Calculated properties

DFT-r2SCAN predicts that the (110) KNaGeO3 surface (space group Pna21, no. 33) (Na termination above KO) has a filled surface-state position with respect to the VB maximum of 0.59 eV, an unoccupied surface-state position below the conduction band edge of 0.46 eV and a mean in-plane tensile surface stress of 0.0 N/m.